DFT results

BaBiBS4 [C2/m], La on Ba's site; r²SCAN with HSE06 band edges (remark: further charges may be stable); ZPL position for electron capture by a center of charge +2: 2.07 eV; reorganisation energy λ for electron capture by a centre of charge +2: 0.48 eV; mean phonon energy of the q → q − 1 electron-capture transition with q = +2: 32 meV; lower limit on the Huang–Rhys factor for electron capture by a center of charge +2: 14.7; classical CC-diagram barrier to nonradiative electron trapping by a defect of charge +2: 1.33 eV; peak emission energy Eem for electron capture at charge +2 (if radiative): 1.60 eV
La2OS2 [Cmc21]; r²SCAN; first-neighbor distance r(La–O): 2.35 angstrom; first-neighbor distance r(La–S): 2.87 angstrom
ScCu4Al [F-43m], neutral interstitial N atom, 24-atom cell; PBEsol; density of states within about 0.4 eV of the Fermi energy: 0.327 states/eV per atom
TiCrFe [Amm2]; r²SCAN; worst-axis resistivity scaling figure of merit ρ0 × λ: 22.2 ×10⁻¹⁶ Ω m²; degree of transport spin polarisation: -11 %